| Crystal | Symmetry | Method | Volume V after geometry optimisation with a machine-learned force field [Å3/atom] | MLFF-predicted E_form after MLFF relaxation [eV/atom] | MLIP energy above competing phases (MLIP-relaxed structures) [meV atom⁻¹] |
|---|---|---|---|---|---|
| AlCrSe3 | Pnma | the learned potential PET-OMATPES, at its own relaxed structure and not DFT's | 23.93 | -1.006 | -42 |
| Ba7Zr3P4 | R-3, #148 | the learned potential PET-MAD, at its own relaxed structure and not DFT's | 38.60 | -0.646 | 330 |